| Crystal | Space group | Functional | Result |
|---|---|---|---|
| FePt2Mn | #65 | DFT-HSE06 | volume of the conventional unit cell 119.5 Å³; number of formula units Z 2; volume per atom 14.93 Å³ |
| BiNbC2 | #156 | PBE+D3(BJ) | volume of the unit cell (Z = 3) 207.5 Å³ |
| In2BSb3 | #44 | PET-OMat-S (machine-learned potential) | unit cell volume 353.2 Å³; number of formula units Z 2 |
| Li3IBr2 | Cmc21 | DFT-r2SCAN | unit cell volume (Z = 4) 660.0 Å³ |
| Hg2Co2O7 | #227 | DFT-r2SCAN | volume of the conventional unit cell (88 atoms) 943.4 Å³ |
| MgCu5O6 | #156 | DFT-PBE | unit cell volume 140.9 Å³; number of atoms in the cell 12 |
| Rb4Cr2I7Br2 | Cmm2 | r²SCAN+U | unit-cell volume (30 atoms) 1340 Å³ |
| ScMn7Co16Si8 | #225 | DFT-r2SCAN | volume of the unit cell (128 atoms) 1416 Å³ |